Calculated properties

Compound & Symmetry & Functional & Result \\
\hline
Nb$_{4}$ZnC$_{2}$ & Cmcm & r2SCAN & average Bader charge of Nb 1.23 e; average Bader charge of Zn -1.07 e; average Bader charge of C -1.92 e \\
Y$_{3}$Ag$_{2}$ & I4/mmm & r2SCAN & average Bader charge of Y 1.20 e; average Bader charge of Ag -1.70 e \\
CeTiAsO$_{2}$ & Cmcm & r2SCAN & average Bader charge of Ce 2.12 e; average Bader charge of Ti 1.83 e; average Bader charge of As -1.36 e; average Bader charge of O -1.29 e \\
Hf$_{3}$Pd$_{2}$Ga$_{4}$ & C2/m & r2SCAN & average Bader charge of Hf 1.39 e; average Bader charge of Pd -1.25 e; average Bader charge of Ga -0.42 e \\
AcTc2O8I & P-3m1 & r2SCAN & average Bader charge of Ac 2.40 e; average Bader charge of Tc 2.64 e; average Bader charge of O -0.88 e; average Bader charge of I -0.62 e \\
Nd$_{4}$S$_{3}$Br$_{6}$ & C2/c & r2SCAN+rVV10 & average Bader charge of Nd 2.02 e; average Bader charge of S -1.25 e; average Bader charge of Br -0.72 e \\
C$_{8}$H$_{18}$N$_{3}$S$_{3}$V & P2$_{1}$ & r2SCAN+rVV10 & average Bader charge of N -0.80 e; average Bader charge of H 0.04 e; average Bader charge of V 1.72 e; average Bader charge of C 0.16 e; average Bader charge of S -0.46 e \\
MgMoRh$_{2}$ & P4/mmm & r2SCAN & average Bader charge of Mg 1.57 e; average Bader charge of Mo 0.80 e; average Bader charge of Rh -1.19 e \\
CsAs$_{2}$Te$_{4}$ & P1 & r2SCAN+rVV10 & average Bader charge of Cs 0.77 e; average Bader charge of As 0.05 e; average Bader charge of Te -0.22 e \\
Mg$_{2}$HfO$_{4}$ & C2/m & r2SCAN & average Bader charge of Mg 1.75 e; average Bader charge of Hf 2.72 e; average Bader charge of O -1.55 e \\
C$_{26}$H$_{24}$Cl$_{2}$N$_{8}$NiO$_{10}$S$_{2}$ & P$\bar{1}$ & r2SCAN+rVV10 & average Bader charge of Cl 3.29 e \\
MgAg$_{2}$ZnGa & P3m1 & r2SCAN & average Bader charge of Mg 1.57 e; average Bader charge of Ag -0.90 e; average Bader charge of Zn 0.18 e; average Bader charge of Ga 0.06 e \\
C9H9NNaO7PS & P-1 & r2SCAN+rVV10 & average Bader charge of S 0.16 e \\
Lu$_{5}$Tc$_{2}$O$_{12}$ & C2/m & r2SCAN & average Bader charge of Lu 2.22 e; average Bader charge of Tc 2.12 e; average Bader charge of O -1.28 e \\
TlTi$_{2}$Br$_{6}$ & C2/m & r2SCAN+U+rVV10 & average Bader charge of Tl 0.73 e; average Bader charge of Ti 1.66 e; average Bader charge of Br -0.68 e \\
BiCO$_{3}$ & R$\bar{3}$m & r2SCAN+rVV10 & average Bader charge of Bi 1.44 e; average Bader charge of C 2.34 e; average Bader charge of O -1.26 e \\
ScZr$_{3}$N & P2$_{1}$/c & r2SCAN & average Bader charge of Sc 1.07 e; average Bader charge of Zr 0.30 e; average Bader charge of N -1.96 e \\
SrB$_{12}$Cl$_{12}$ & P31c & r2SCAN & average Bader charge of Sr 1.72 e; average Bader charge of B 0.57 e; average Bader charge of Cl -0.71 e \\
LuBiO4 & P21/c & r2SCAN & average Bader charge of Lu 2.26 e; average Bader charge of Bi 2.63 e; average Bader charge of O -1.22 e \\
Mg$_{3}$ZnAl$_{3}$Ge$_{2}$ & P$\bar{6}$2m & r2SCAN & average Bader charge of Mg 1.59 e; average Bader charge of Zn -2.24 e; average Bader charge of Al 0.94 e; average Bader charge of Ge -2.67 e \\
La$_{6}$P$_{5}$Te & C2/m & r2SCAN+rVV10 & average Bader charge of La 1.68 e; average Bader charge of P -1.76 e; average Bader charge of Te -1.28 e \\
Eu$_{3}$Rh$_{2}$B$_{2}$N$_{3}$ & I4/mmm & r2SCAN & average Bader charge of Eu 1.62 e; average Bader charge of Rh -0.43 e; average Bader charge of B 0.89 e; average Bader charge of N -1.93 e \\
Mn$_{2}$CrO$_{5}$ & P2/c & r2SCAN+U & average Bader charge of Mn 1.92 e; average Bader charge of Cr 1.91 e; average Bader charge of O -1.15 e \\
BaPd$_{2}$S$_{3}$ & P4$_{1}$2$_{1}$2 & r2SCAN & average Bader charge of Ba 1.53 e; average Bader charge of Pd 0.31 e; average Bader charge of S -0.71 e \\